Computed values

- Ba2Ag4Zn3In (space group P-4m2): r2SCAN meta-GGA states at the Fermi level 0.47 per eV per atom
- Ag3TeS (space group R-3): r2SCAN meta-GGA mean Bader charge (Ag) 0.21 e, mean Bader charge (Te) -0.23 e, mean Bader charge (S) -0.40 e
- Ba2PdSb2 (space group C2/m): r2SCAN+rVV10 elastic constant (C44) 23.5 GPa, elastic constant (C55) 24.9 GPa, elastic constant (C66) 15.9 GPa, elastic constant (C15) -5.5 GPa, elastic constant (C25) -0.1 GPa, elastic constant (C35) -5.3 GPa
- silver cobalt oxide (space group #194), C atom occupying an O lattice site, 4f position, fractional coordinates 1/3, 2/3, 0.16: r2SCAN with HSE06 band edges (remark: further charges may be stable) relaxation energy (hole capture at charge -1) 0.21 eV, mean phonon energy (hole capture at charge -1) 32 meV, lower bound on the Huang Rhys factor (hole capture at charge -1) 6.7